Within HSE, the (10-10) face of iridium trifluoride in No. 167 (IrF3 termination above IrF3, from the bulk band edges) is found to have a surface ionization energy of 7.08 eV. In7P2As4Sb in No. 160 (at 4 GPa) was studied in AM05, where its theoretical band gap equals 0.00 eV. Within r²SCAN, Sr2LaAlGe2O9 in No. 15 is found to have a density of 4.44 g/cm³, an energy above competing phases of 37 meV/atom and a cohesive energy of 5.82 eV/atom. Cs3RbRe2O8 in C2/m was studied in r²SCAN, where its energy of formation equals -1.93 eV/atom.